[r2SCAN meta-GGA] Sc2GaGe2 [P4/mbm, no. 127]: bare conduction-electron plasma energy E_p = 3.79 eV, smallest principal Drude plasma energy ħω_p = 3.59 eV, first (lowest) plasmon energy = 15.87 eV, solar absorptance at zero transmittance = 43 %, luminous transmittance T_lum for a 10 nm thin film = 17 %, hyperbolic spectral bandwidth Δ(ħω) = 0.00 eV